DFT results

Compound  Symmetry  Case  Functional  Remark  Result
CuAuAl₂O₄  P-6m2  hole carriers  r2SCAN + SOC  The undoped crystal's own electrons and holes change the coefficient by 10 μV/K or more up to 10¹⁸ per cm³ at 900 K, and the second set's often at heavier doping and lower temperature too. Those values hang on the gap, and on giving electrons and holes the same relaxation time. r2SCAN usually makes a gap too narrow. HSE06 gives these bands a gap of 2.11 eV  thermopower at 900 K for a doping level of 1e+18 cm⁻³ 768 uV/K; thermopower at 900 K for a doping level of 1e+19 cm⁻³ 585 uV/K; thermopower at 900 K for a doping level of 1e+20 cm⁻³ 388 uV/K; thermopower at 900 K for a doping level of 1e+21 cm⁻³ 200 uV/K
Sr₂LaGaO  P4/mmm  -  r2SCAN+rVV10  -  principal component of the electric field gradient at the strontium site -5.91 ×10²¹ V/m²; EFG asymmetry parameter η at the Sr site 0.29; Sr quadrupolar coupling constant CQ (absolute value) 43.6 MHz; max. NQR freq. (Sr) 7.22 MHz; principal component of the electric field gradient at the lanthanum site -8.56 ×10²¹ V/m²; EFG asymmetry parameter η at the La site 0.00